formula & symmetry & system & method & result \\
\hline
tetragonal CoCrN₂ (cobalt chromium nitride) & No. 122 & - & DFT-r2SCAN & second-order elastic constant C11 242 GPa; second-order elastic constant C12 159 GPa; second-order elastic constant C13 172 GPa; second-order elastic constant C33 251 GPa; second-order elastic constant C44 82.8 GPa; second-order elastic constant C66 68.1 GPa \\
monoclinic Cu₂Tl₂SiGeSe₈ & No. 5 & - & B3PW91 & calculated smallest direct gap 1.473 eV \\
tetragonal Er-Tl compound Er₅Tl₃ & No. 140 & - & DFT-r2SCAN & number of 5d electrons per erbium atom in filled states 1.9; band center ε_5d − EF of occupied Er states -1.70 eV; number of 6s electrons per thallium atom in filled states 1.3; band center ε_6s − EF of occupied Tl states -7.11 eV; number of 6p electrons per thallium atom in filled states 2.6; band center ε_6p − EF of occupied Tl states -1.80 eV \\
tetragonal Y-Pd-Cu compound Y₅Pd₄Cu & No. 123 & - & DFT-r2SCAN & avg. Bader charge (Y) 1.62 e; avg. Bader charge (Pd) -1.66 e; avg. Bader charge (Cu) -1.47 e \\
tetragonal Sr₂Zn₃Ga₄Ge (strontium zinc gallium germanide) & No. 115 & - & DFT-r2SCAN & Ge quadrupolar coupling magnitude 35.9 MHz; highest zero-field quadrupole resonance frequency of the Ge nuclei 5.99 MHz \\
tetragonal Ti₃Ni₄Sb₄ (titanium nickel antimonide) & No. 121 & (101)-oriented surface, terminated by half a layer of Sb over Ni & DFT-r2SCAN & out-of-plane displacement of outer antimony atoms (positive away from the slab centre) -0.12 angstrom \\
tetragonal Ti₄AlN₄ (titanium aluminum nitride) & No. 87 & - & PET-OMat-S (machine-learned potential) & Hill shear modulus 130.1 GPa; Hill-averaged Young's modulus 324.3 GPa; elastic constant C11 335.6 GPa; elastic constant C12 159.1 GPa; elastic constant C13 104.9 GPa; elastic constant C33 526.3 GPa \\
CaUAs2 & R-3m & - & r²SCAN+rVV10 & second-order elastic constant C11 127 GPa; second-order elastic constant C12 32.8 GPa; second-order elastic constant C13 44.7 GPa; second-order elastic constant C33 103 GPa; second-order elastic constant C44 51.5 GPa; second-order elastic constant C14 17.0 GPa \\